Hf3Zr2Sn (space group Cmmm) / r2SCAN / reflection dip wavelength λ_dip 550 nm / reflectance at the dip minimum 49 %
MgRu4Si3 (space group P4/mmm) / r2SCAN / reflection dip wavelength λ_dip 710 nm / reflectance at the dip minimum 20 %
SrLaRh2In4 (space group Amm2) / r2SCAN / reflection dip wavelength λ_dip 540 nm / reflectance at the dip minimum 47 %
SrMg4AgZn2 (space group R-3m) / r2SCAN / reflection dip wavelength λ_dip 700 nm / reflectance at the dip minimum 72 %
ScMgAg4 (space group C2/m) / r2SCAN / reflection dip wavelength λ_dip 480 nm / reflectance at the dip minimum 45 %
CaCr2As2 (space group I4/mmm) / r2SCAN / reflection dip wavelength λ_dip 540 nm / reflectance at the dip minimum 33 %
Mg2CuSi2 (space group C2/m) / r2SCAN / reflection dip wavelength λ_dip 640 nm / reflectance at the dip minimum 45 %
TmCo2Si2 (space group I4/mmm) / r2SCAN / reflection dip wavelength λ_dip 480 nm / reflectance at the dip minimum 38 %